Simulation summary

Calculations on Cu<sub>5</sub>Ga<sub>2</sub>Sr [Immm, #71] with r2SCAN yield a field gradient Vzz (Sr) of -4.26 ×10²¹ V/m², a field gradient's asymmetry (Sr) of 0.07, a quadrupole coupling size (Sr) of 31.5 MHz, a highest NQR line (Sr) of 5.24 MHz, a field gradient Vzz (Ga) of -6.23 ×10²¹ V/m² and a field gradient's asymmetry (Ga) of 0.43.
Calculations on CsNpTe<sub>2</sub> [P6<sub>3</sub>/mmc, #194] with r2SCAN+rVV10 yield a field gradient Vzz (Cs) of -9.73 ×10²¹ V/m², a field gradient's asymmetry (Cs) of 0.05, a quadrupole coupling size (Cs) of 0.807 MHz, a highest NQR line (Cs) of 0.173 MHz, a field gradient Vzz (Te) of -0.96 ×10²¹ V/m² and a field gradient's asymmetry (Te) of 0.06.
Calculations on tetragonal Sc2CoAuC [P4/mmm] with r2SCAN yield a field gradient Vzz (Sc) of -6.87 ×10²¹ V/m², a field gradient's asymmetry (Sc) of 0.16, a quadrupole coupling size (Sc) of 36.5 MHz, a highest NQR line (Sc) of 7.81 MHz, a field gradient Vzz (Co) of -7.17 ×10²¹ V/m² and a field gradient's asymmetry (Co) of 0.00.
With r2SCAN+U, we obtain for BaFeK<sub>2</sub>O<sub>4</sub> [I-4, #82] a field gradient Vzz (O) of -7.07 ×10²¹ V/m², a field gradient's asymmetry (O) of 0.85, a quadrupole coupling size (O) of 4.38 MHz and a highest NQR line (O) of 1.19 MHz.
With r2SCAN+U, we obtain for Br<sub>6</sub>Na<sub>2</sub>U [P-3m1, #164] a field gradient Vzz (Na) of 0.177 ×10²¹ V/m², a field gradient's asymmetry (Na) of 1, a quadrupole coupling size (Na) of 0.445 MHz and a highest NQR line (Na) of 0.257 MHz.
With r2SCAN+rVV10, we obtain for CsAg2VSe4 [Ama2] a field gradient Vzz (Cs) of -4.23 ×10²¹ V/m², a field gradient's asymmetry (Cs) of 0.64, a quadrupole coupling size (Cs) of 0.351 MHz, a highest NQR line (Cs) of 0.072 MHz, a field gradient Vzz (V) of -1.29 ×10²¹ V/m² and a field gradient's asymmetry (V) of 0.95.
With r2SCAN, we obtain for BaF<sub>6</sub>HgMg [Imma, #74] a field gradient Vzz (Ba) of -15.0 ×10²¹ V/m², a field gradient's asymmetry (Ba) of 0.21, a quadrupole coupling size (Ba) of 85.9 MHz, a highest NQR line (Ba) of 43.3 MHz, a field gradient Vzz (Mg) of 0.90 ×10²¹ V/m² and a field gradient's asymmetry (Mg) of 0.45.
With r2SCAN, we obtain for CaIn<sub>2</sub>LaRh<sub>4</sub> [P-6m2, #187] a field gradient Vzz (Ca) of -3.41 ×10²¹ V/m², a field gradient's asymmetry (Ca) of 0.00, a quadrupole coupling size (Ca) of 3.37 MHz, a highest NQR line (Ca) of 0.722 MHz, a field gradient Vzz (La) of -1.62 ×10²¹ V/m² and a field gradient's asymmetry (La) of 0.00.
Calculations on YMoSi [Pnma] with r2SCAN yield a field gradient Vzz (Si) of 0.55 ×10²¹ V/m² and a field gradient's asymmetry (Si) of 0.60.
Calculations on SrPd4SnAs2 [P4/mmm] with r2SCAN yield a field gradient Vzz (As) of 14.5 ×10²¹ V/m², a field gradient's asymmetry (As) of 0.00, a quadrupole coupling size (As) of 109 MHz and a highest NQR line (As) of 54.7 MHz.
Calculations on Cs2KRuCl6 [Fm-3m] with r2SCAN+rVV10 yield a field gradient Vzz (Cs) of 0.42 ×10²¹ V/m², a field gradient's asymmetry (Cs) of 0.79, a quadrupole coupling size (Cs) of 0.035 MHz, a highest NQR line (Cs) of 0.007 MHz, a field gradient Vzz (K) of 0.032 ×10²¹ V/m² and a field gradient's asymmetry (K) of 0.22.
With r2SCAN, we obtain for AgAu6Ga [Amm2] a field gradient Vzz (Ag) of 3.65 ×10²¹ V/m², a field gradient's asymmetry (Ag) of 0.13, a field gradient Vzz (Ga) of 0.27 ×10²¹ V/m², a field gradient's asymmetry (Ga) of 0.13, a quadrupole coupling size (Ga) of 1.10 MHz and a highest NQR line (Ga) of 0.551 MHz.
Calculations on FeGeNi [P2<sub>1</sub>/m, #11] with r2SCAN yield a field gradient Vzz (Ge) of -7.93 ×10²¹ V/m², a field gradient's asymmetry (Ge) of 0.30, a quadrupole coupling size (Ge) of 37.6 MHz and a highest NQR line (Ge) of 6.22 MHz.
With r2SCAN, we obtain for Ga<sub>4</sub>InIrLa [P4/mmm, #123] a field gradient Vzz (La) of -3.39 ×10²¹ V/m², a field gradient's asymmetry (La) of 0.00, a quadrupole coupling size (La) of 16.9 MHz, a highest NQR line (La) of 3.62 MHz, a field gradient Vzz (In) of 5.92 ×10²¹ V/m² and a field gradient's asymmetry (In) of 0.00.
With r2SCAN, we obtain for Co2MoGa [P4/mmm] a field gradient Vzz (Co) of 0.81 ×10²¹ V/m², a field gradient's asymmetry (Co) of 0.00, a quadrupole coupling size (Co) of 8.24 MHz, a highest NQR line (Co) of 1.77 MHz, a field gradient Vzz (Mo) of 3.93 ×10²¹ V/m² and a field gradient's asymmetry (Mo) of 0.00.
With r2SCAN, we obtain for AlTiZnZr [P4mm, #99] a field gradient Vzz (Al) of -2.32 ×10²¹ V/m², a field gradient's asymmetry (Al) of 0.00, a quadrupole coupling size (Al) of 8.24 MHz and a highest NQR line (Al) of 2.47 MHz.
With r2SCAN, we obtain for KCaBe2(BO3)2F [P-31c] a field gradient Vzz (B) of 2.64 ×10²¹ V/m², a field gradient's asymmetry (B) of 0.00, a quadrupole coupling size (B) of 2.59 MHz, a highest NQR line (B) of 1.30 MHz, a field gradient Vzz (O) of 6.45 ×10²¹ V/m² and a field gradient's asymmetry (O) of 0.90.
Calculations on MnO<sub>6</sub>SnTe [P-31c, #163] with r2SCAN+U yield a field gradient Vzz (Te) of 4.15 ×10²¹ V/m², a field gradient's asymmetry (Te) of 0.00, a field gradient Vzz (O) of -10.9 ×10²¹ V/m², a field gradient's asymmetry (O) of 0.85, a quadrupole coupling size (O) of 6.77 MHz and a highest NQR line (O) of 1.84 MHz.
Calculations on NH4H2PO2 [Cmme] with r2SCAN+rVV10 yield a field gradient Vzz (O) of 7.59 ×10²¹ V/m², a field gradient's asymmetry (O) of 0.02, a quadrupole coupling size (O) of 4.70 MHz and a highest NQR line (O) of 1.41 MHz.
With r2SCAN+U, we obtain for CoK<sub>4</sub>O<sub>8</sub>P<sub>2</sub> [C2/m, #12] a field gradient Vzz (Co) of 12.1 ×10²¹ V/m², a field gradient's asymmetry (Co) of 0.40, a quadrupole coupling size (Co) of 122 MHz, a highest NQR line (Co) of 25.8 MHz, a field gradient Vzz (P) of 1.23 ×10²¹ V/m² and a field gradient's asymmetry (P) of 0.71.
With r2SCAN, we obtain for Au<sub>6</sub>Si<sub>3</sub>Sr<sub>2</sub> [P-62m, #189] a field gradient Vzz (Sr) of 1.52 ×10²¹ V/m², a field gradient's asymmetry (Sr) of 0.00, a quadrupole coupling size (Sr) of 11.2 MHz and a highest NQR line (Sr) of 1.87 MHz.
Calculations on KCuPuSe3 [Cmcm] with r2SCAN+rVV10 yield a field gradient Vzz (K) of -0.29 ×10²¹ V/m², a field gradient's asymmetry (K) of 0.80, a quadrupole coupling size (K) of 0.417 MHz, a highest NQR line (K) of 0.229 MHz, a field gradient Vzz (Cu) of 0.28 ×10²¹ V/m² and a field gradient's asymmetry (Cu) of 0.99.
Calculations on Bi3SbO7 [C2221] with r2SCAN yield a field gradient Vzz (Sb) of 6.91 ×10²¹ V/m², a field gradient's asymmetry (Sb) of 0.01, a quadrupole coupling size (Sb) of 90.7 MHz and a highest NQR line (Sb) of 27.2 MHz.
Calculations on CuS<sub>3</sub>TlZr [Cmcm, #63] with r2SCAN yield a field gradient Vzz (Tl) of -4.86 ×10²¹ V/m², a field gradient's asymmetry (Tl) of 0.13, a field gradient Vzz (Cu) of 0.50 ×10²¹ V/m², a field gradient's asymmetry (Cu) of 0.16, a quadrupole coupling size (Cu) of 2.65 MHz and a highest NQR line (Cu) of 1.33 MHz.